Task: estimate the r2SCAN meta-GGA result for AlSnSbO6 (P312, no. 149).
Answer: magnetic moment 0.00 μB per formula unit